According to r2SCAN+U, monoclinic GdNi3O6 (gadolinium nickel oxide) [P2_1/c] has a unit cell volume (20 atoms) of 234.2 Å³ and a volume per atom of 11.71 Å³. According to DFT-r2SCAN, tetragonal BaSr4ZnBeTiN6 [P4/nmm] has a unit cell volume (Z = 2) of 493.9 Å³ and a volume per atom of 17.64 Å³. According to r2SCAN+rVV10, orthorhombic CsNa2P (cesium sodium phosphide) [Pmmn] has a unit cell volume (8 atoms) of 249.0 Å³. At the SevenNet-0+D3(BJ) (machine-learned potential) level, trigonal In2AlN3 (indium aluminum nitride) [P3m1] shows a unit cell volume of 166.3 Å³ and a number of atoms in the cell of 12. According to HSE12, hexagonal TaNb2C3 (tantalum niobium carbide) [P-62c] has a unit cell volume (Z = 2) of 143.3 Å³. At the MACE-MPA-0 (machine-learned potential) level, SrCa4O5 [C2/m] shows a unit cell volume (20 atoms) of 296.2 Å³ and a volume per atom of 14.81 Å³. At the r2SCANh level, monoclinic Ba8Ca8La8Bi7AsO48 [C2/m] shows a unit cell volume (Z = 2) of 2408 Å³. According to DFT-PBEsol, cubic silicon [Pm-3n] has a unit cell volume (8 atoms) of 115.5 Å³. According to DFT-PBEsol, tetragonal CuAl5 intermetallic [P4/mmm] has a unit cell volume (Z = 1) of 90.86 Å³ and a volume per atom of 15.14 Å³. At the r2SCAN+U level, monoclinic Li3Fe2CrO6 (lithium iron chromium oxide) [C2/m] shows a unit cell volume of 216.0 Å³ and a number of formula units Z of 2. According to DFT-r2SCAN, tetragonal Ti8Fe3Ag intermetallic [P4/mmm] has a unit cell volume of 177.9 Å³, a number of formula units Z of 1 and a volume per atom of 14.82 Å³. According to DFT (LDA), CoSb6S2 [P-62m] has a unit cell volume (9 atoms) of 198.0 Å³. According to r2SCAN+rVV10, monoclinic Fe8SnSe18 (iron tin selenide) [P2_1] has a unit cell volume (Z = 2) of 938.0 Å³ and a volume per atom of 17.37 Å³. At the DFT-PBEsol level, cubic trimanganese silicide [Fm-3m] (remark: doubtful) shows a unit cell volume of 172.4 Å³, a number of formula units Z of 4 and a volume per atom of 10.77 Å³. At the r2SCAN+U level, Co4AsO7 [F-43m] shows a unit cell volume of 571.7 Å³ and a number of formula units Z of 4. At the DFT-r2SCAN level, tetragonal YSc2MgC (yttrium scandium magnesium carbide) [P4/mmm] shows a unit cell volume (5 atoms) of 106.4 Å³. At the AM05 level, tetragonal Ni3Pb intermetallic [I4/mmm] shows a unit cell volume of 104.2 Å³, a number of atoms in the cell of 8 and a volume per atom of 13.03 Å³. At the DFT-r2SCAN level, monoclinic Ba2SrCaS4 (barium strontium calcium sulfide) [P2/m] shows a unit cell volume of 232.9 Å³ and a number of formula units Z of 1. According to r2SCAN+rVV10, cubic Cs2NdIO6 [Fm-3m] has a unit cell volume (Z = 4) of 638.8 Å³. According to DFT-HSE06, orthorhombic K2Sn2BiAs (potassium tin bismuth arsenide) [Pmn2_1] has a unit cell volume of 423.0 Å³, a number of atoms in the cell of 12 and a volume per atom of 35.25 Å³. At the HSEsol level, CuSO4 [Pnma] shows a unit cell volume (24 atoms) of 267.4 Å³. According to DFT-r2SCAN, L12 Ni3Pd [Pm-3m] has a unit cell volume (4 atoms) of 46.96 Å³. According to DFT-r2SCAN, rhombohedral Bi4F15 (bismuth fluoride) [R-3c] has a unit cell volume (hexagonal axes) of 1783 Å³ and a number of formula units Z of 6. According to PET-OMat-S (machine-learned potential), tetragonal Mo4NbN4 (molybdenum niobium nitride) [I4/m] has a unit cell volume of 196.5 Å³ and a number of formula units Z of 2. At the DFT-PBE level, orthorhombic Co3Ni2Si10 (cobalt nickel silicide) [Immm] shows a unit cell volume of 388.5 Å³, a number of formula units Z of 2 and a volume per atom of 12.95 Å³. At the r2SCAN+rVV10 level, tetragonal TaVGe (tantalum vanadium germanide) [P4/nmm] shows a unit cell volume (Z = 2) of 90.23 Å³. At the GFN1-xTB (tight binding) level, trigonal PbSi4C3Ge2 [P3m1] shows a unit cell volume (Z = 1) of 160.5 Å³. At the CHGNet 0.3.0 (machine-learned potential) level, rhombohedral cobalt aluminide [R-3m] shows a unit cell volume (hexagonal axes) of 156.6 Å³, a number of formula units Z of 6 and a volume per atom of 13.05 Å³. At the EAM (force field) level, W2Pt [I4/mcm] shows a unit cell volume of 191.4 Å³ and a number of atoms in the cell of 12. At the DFT-r2SCAN level, monoclinic CuMnO2 (copper manganese oxide) [C2/m] shows a unit cell volume (8 atoms) of 91.60 Å³. At the r2SCANh level, rhombohedral Ag15CuTa15NbO48 [R3] shows a unit cell volume (hexagonal axes, Z = 3) of 2878 Å³ and a volume per atom of 11.99 Å³. According to SCAN+rVV10, tetragonal AuInSn intermetallic [P4_2/mmc] has a unit cell volume (6 atoms) of 140.6 Å³ and a volume per atom of 23.44 Å³.